* orthorhombic silver gold tin selenide (AgAuSn2Se4) (Fmm2, No. 42): r²SCAN+rVV10 plasma energy ħω_p 2.98 eV, root-mean-square Fermi velocity 7.91 ×10⁵ m/s, product of resistivity and mean free path 48.5 ×10⁻¹⁶ Ω m², lowest plasma frequency ωp 0.90 eV, maximum plasma energy ħω_p 4.95 eV, best-axis ρλ 18.4 ×10⁻¹⁶ Ω m²
* orthorhombic potassium triniobate (Cmcm, No. 63), on the r2SCAN structure: B3LYP calculated energy band gap 4.5 eV; vs experiment: optical gap = 3.06 eV (solid-state synthesis, photocatalyst powder)
* NaCdAs (Pnma): r²SCAN+rVV10 K0 47 GPa
* hexagonal uranium aluminum carbide (U2Al3C4) (P6_3/mmc, No. 194): r2SCAN unscreened intraband plasma energy 1.43 eV, lowest principal unscreened plasma frequency 0.45 eV, ħω of the lowest plasmon 17.60 eV, solar absorptivity of the opaque material 60 %, visible light transmittance of a 10 nm film 35 %, spectral width of the hyperbolic regime 0.00 eV
* monoclinic bismuth cadmium iodide (BiCdI) (P2_1/m, No. 11): r²SCAN+rVV10 hole effective mass mh* at 19° from [100] 0.35 m₀, b-axis hole effective mass 0.54 m₀, m* of holes at 19° from the normal to (001) 3.6 m₀
* tetragonal bismuth zinc oxide (Bi2ZnO6) (P4_2/mnm, No. 136): HSE06 cell volume per atom 13 Å³ per atom
* monoclinic barium copper cobalt fluoride (BaCuCoF6) (C2, No. 5): HSE06 calculated electronic gap between occupied and empty levels 3.292 eV, largest atomic spin magnetic moment 2.715 Bohr magnetons
* tetragonal magnesium rhodium arsenide (Mg2Rh2As) (P4/mbm, No. 127): r2SCAN D(EF) 0.45 per eV per atom
* trigonal ScTeI (P3m1, No. 156), freestanding sheet, 2 layers: rVV10 (remark: doubtful) surface ionisation energy 4.6 eV
* orthorhombic cesium chlorochromate (Pnma, No. 62): r2SCAN one-dimensional rms displacement of Cs atoms at 0 K 0.052 Å, one-dimensional rms displacement of Cr atoms at 0 K 0.052 Å, one-dimensional rms displacement of Cl atoms at 0 K 0.071 Å, one-dimensional rms displacement of O atoms at 0 K 0.079 Å
* Pt5Pd2Zn (I4/mmm), +2.4% biaxial strain in the (100) plane: WC DOS near EF (about ±0.2 eV) 1.024 states/eV per atom
* tetragonal calcium lead tin telluride (Ca2PbSnTe4) (P4/mmm, No. 123): r2SCAN formation energy -1.1 eV atom⁻¹
* Na3TbBi2Se6 (C2/m): r²SCAN+rVV10 effective mass of electrons 0.50 m₀
* rhombohedral strontium tin phosphide (SrSn2P2) (R-3m, No. 166), (0001) slab: the study of adsorption in HSE06 (starting from r²SCAN+rVV10's structures) (remark: at this coverage) H adsorption energy (HSE06) 1.19 eV
* monoclinic tungsten molybdenum telluride (WMoTe4) (Cm, No. 8): vdW-DF-cx net spin moment 0.0 Bohr magnetons per atom
* orthorhombic Eu2O5C (Cmcm, No. 63): r2SCAN Eu local moment 5.98 Bohr magnetons